1. Cu2ZnGeS4 (Ama2): optB88-vdW density of states within about 0.4 eV of the Fermi level 0.318 states/eV per atom